With DFT (r2SCAN), we obtain for TaMo3 (P21/m) a Fermi-level density of states of 0.39 per eV per atom.

Calculations on C2H10Cl2N2O (P21/c) with r²SCAN+rVV10 yield a principal EFG component Vzz at the O site of -15.8 ×10²¹ V/m², a ηQ(O) of 0.95, an abs(CQ) for O of 9.78 MHz and a highest ν_NQR(O) of 2.61 MHz.

With DFT (r2SCAN), we obtain for Ca₃Ga₄O₉ (Cmm2, No. 35) a Ga–O nearest-neighbor distance of 1.78 angstrom and a Ca–O nearest-neighbor distance of 2.25 angstrom.

Calculations on Sc₄NiRu₂Zn (R-3m, No. 166) with DFT (r2SCAN) yield a principal EFG component Vzz at the Ni site of 0.45 ×10²¹ V/m², a ηQ(Ni) of 0.00, an abs(CQ) for Ni of 1.77 MHz, a highest ν_NQR(Ni) of 0.883 MHz, a principal EFG component Vzz at the Ru site of -1.06 ×10²¹ V/m² and a ηQ(Ru) of 0.00.

Calculations on Ag₃MnF₈ (R-3, No. 148) with r²SCAN+U yield a principal EFG component Vzz at the Ag site of -2.53 ×10²¹ V/m², a ηQ(Ag) of 0.33, a principal EFG component Vzz at the Mn site of 0.37 ×10²¹ V/m², a ηQ(Mn) of 0.00, an abs(CQ) for Mn of 2.98 MHz and a highest ν_NQR(Mn) of 0.893 MHz.

With DFT (r2SCAN), we obtain for WFeCo (Imma, No. 74) a mean atomic volume of 12 Å³ per atom.

With r²SCAN+SOC, we obtain for Sc₃CAs (Cmcm, No. 63) (remark: doubtful: it includes the strain energy of another functional's geometry) a ΔHf of -1.1 eV/atom.

Calculations on Cu8Ga (I4/mmm) with DFT (r2SCAN) yield a C11 of 255 GPa, a C12 of 77.7 GPa, a C13 of 139 GPa, a C33 of 193 GPa, a C44 of 84.4 GPa and a C66 of 23.1 GPa.